Formula, Space group, Theory, Remark, Result
L12 LuGa3, -, GGA-PBE, -, unit-cell volume 75.19 Å³; number of formula units Z 1
TiBN2, C2, r²SCAN, -, unit-cell volume (160 atoms) 1584 Å³
LiScSi2O6 pyroxene, C2/c, r²SCAN, -, unit-cell volume (Z = 4) 441.7 Å³; volume per atom 11.04 Å³
MoRuSi, I4mm, TM, -, unit-cell volume (Z = 2) 80.79 Å³
NiAl2O5, P4/mmm, r2SCAN+U, -, unit-cell volume 85.68 Å³; number of formula units Z 1; volume per atom 10.71 Å³
LuCoC2, Amm2, r2SCAN+rVV10, -, unit-cell volume (8 atoms) 89.36 Å³; volume per atom 11.17 Å³
cubic AuSn, Pm-3m, r²SCAN, -, unit-cell volume 43.54 Å³; number of formula units Z 1; volume per atom 21.77 Å³
rhombohedral Co3PdSi4, R3, GFN1-xTB (tight binding), -, unit-cell volume (hexagonal axes) 294.8 Å³; number of formula units Z 3
rhombohedral Y4TeS2, R-3m, r2SCAN+rVV10, -, unit-cell volume (hexagonal axes) 533.4 Å³; number of formula units Z 3; volume per atom 25.40 Å³
tetragonal CaPbTi2O6, P4/mmm, r²SCAN, -, unit-cell volume (Z = 1) 118.1 Å³; volume per atom 11.81 Å³
hexagonal ZnY6Ag, P-6m2, PBE+SOC, -, unit-cell volume (8 atoms) 219.4 Å³; volume per atom 27.43 Å³
monoclinic CsAg(SeO4)2, C2/m, r²SCAN, -, unit-cell volume (Z = 2) 406.1 Å³
rhombohedral GaAlSb2, R3m, DFT-LDA, -, unit-cell volume (hexagonal axes) 337.1 Å³; number of atoms in the cell 12
rhombohedral HfTiC, R3m, r²SCAN, -, "unit-cell volume (hexagonal axes, Z = 3) 132.7 Å³; volume per atom 14.74 Å³"
monoclinic Bi6VO8(PO4)2, C2, r2SCAN+U, -, unit-cell volume 678.5 Å³; number of atoms in the cell 50; volume per atom 13.57 Å³
rhombohedral Na4H3Cl, R-3m, r²SCAN, -, unit-cell volume (hexagonal axes) 389.5 Å³; number of formula units Z 3; volume per atom 16.23 Å³
HfTa2VSi4, Pmm2, PET-MAD-S 1.6 (machine-learned potential), doubtful: it relaxed to a cell whose proportions differ from the given one's by over 8%, unit-cell volume (Z = 1) 124.8 Å³
SiSeS, Pna21, r2SCAN+rVV10, -, unit-cell volume (Z = 4) 281.5 Å³
tetragonal GaAlN2, P4/nmm, PET-OMat-S (machine-learned potential), -, unit-cell volume 72.80 Å³; number of atoms in the cell 8
orthorhombic cesium dichlorobromide (CsBrCl2), Pnma, r2SCAN+rVV10, -, unit-cell volume 540.8 Å³; number of atoms in the cell 16
rhombohedral Y2NiTe, R3m, r2SCAN+rVV10, -, "unit-cell volume (hexagonal axes, 12 atoms) 306.5 Å³"
orthorhombic iron diantimonide (FeSb2), Pnnm, r²SCAN, -, unit-cell volume 118.7 Å³; number of formula units Z 2; volume per atom 19.79 Å³
KRuAs, P4/nmm, rev-vdW-DF2, -, unit-cell volume 137.8 Å³; number of atoms in the cell 6
PdS, P42/mmc, SCAN, -, unit-cell volume 74.48 Å³; number of atoms in the cell 4; volume per atom 18.62 Å³
rhombohedral Rb3BaIO6, R-3c, r²SCAN, -, unit-cell volume (hexagonal axes) 1318 Å³; number of formula units Z 6; volume per atom 19.97 Å³
BaPtP, P-6m2, r²SCAN, -, unit-cell volume 72.72 Å³; number of atoms in the cell 3
monoclinic CaSn(AsO4)2, C2/m, r²SCAN, -, unit-cell volume 325.4 Å³; number of atoms in the cell 24
Cs2BaW2O8, C2/c, r²SCAN, -, unit-cell volume 1044 Å³; number of formula units Z 4
rhombohedral Ge2Sn3, R3m, PET-OMAD-S (machine-learned potential), -, unit-cell volume (hexagonal axes) 893.3 Å³; number of formula units Z 6
orthorhombic ZrTa3Si4, Pmm2, GGA-PBE, -, unit-cell volume (8 atoms) 132.9 Å³
orthorhombic Sc2Se2Te, Immm, vdW-DF3-opt2, -, unit-cell volume (Z = 2) 262.6 Å³
trigonal PdCo2Si6, P-3m1, r²SCAN, -, unit-cell volume (Z = 1) 121.7 Å³; volume per atom 13.52 Å³